| crystal | symmetry | system | theory | conduction band minimum below the vacuum level [eV] |
|---|---|---|---|---|
| Ba₃In₂O₆(103) slab | I4/mmm | outermost layer Ba, subsurface 2 O, from the bulk band edges | HSE06 | 1.71 |
| GaAl3AsSb3 | P3m1 | (11-20) surface, 10.7 Å film | HSE06 | 3.74 |